Calculated properties

tetragonal Ni2Sb2Sm (P4/nmm) / DFT-r2SCAN / volume per atom: 19.5 A^3/atom
orthorhombic CuLaNiY (Amm2) / DFT-r2SCAN / principal EFG component Vzz at the La site: -4.34 ×10²¹ V/m² / asymmetry parameter η of the La EFG tensor: 0.01 / unsigned quadrupole coupling constant (QCC) of La: 21.6 MHz / highest zero-field quadrupole resonance frequency of the La nuclei: 4.63 MHz / principal EFG component Vzz at the Y site: 2.63 ×10²¹ V/m² / asymmetry parameter η of the Y EFG tensor: 0.02
monoclinic C2H8Cl2N4NiS2 (Cc) / r2SCAN+rVV10 / K/μ: 2.32 / longitudinal wave velocity: 3.62 km s⁻¹ / transverse sound velocity: 1.89 km s⁻¹ / average sound speed v_avg: 2.12 km s⁻¹ / T_Debye: 273 K / κph,min: 0.77 W m⁻¹ K⁻¹
rhombohedral BaGa4Ir2Pd(11-20) (R-3m), t_film = 8.5 Å / BEEF-vdW (remark: doubtful: it includes the strain energy of another functional's geometry) / surface energy σ: 0.96 J/m2